First-principles data

NaPt3B (P6/mmm); r2SCAN; spectral width of the indefinite-permittivity range 0.00 eV; mean interband ε″ (800–2500 nm) 34
orthorhombic In2Pt2Mg (Pmmn); r2SCAN; spectral width of the indefinite-permittivity range 0.00 eV; mean interband ε″ (800–2500 nm) 30
orthorhombic Al5Pt3Er (Pnma); r2SCAN; spectral width of the indefinite-permittivity range 0.00 eV; mean interband ε″ (800–2500 nm) 46
orthorhombic Ni5LaGe2 (Immm); r2SCAN; spectral width of the indefinite-permittivity range 0.00 eV; mean interband ε″ (800–2500 nm) 45
tetragonal Ni2MgY3 (P4/mmm); r2SCAN; spectral width of the indefinite-permittivity range 0.00 eV; mean interband ε″ (800–2500 nm) 24
rhombohedral Sn2AuP (R3m); r2SCAN; spectral width of the indefinite-permittivity range 0.00 eV; mean interband ε″ (800–2500 nm) 51
LaCu2GaP (I4mm); r2SCAN; spectral width of the indefinite-permittivity range 0.08 eV; mean interband ε″ (800–2500 nm) 24
tetragonal AlGa3Ir4Ca2 (P-4m2); r2SCAN; spectral width of the indefinite-permittivity range 0.00 eV; mean interband ε″ (800–2500 nm) 36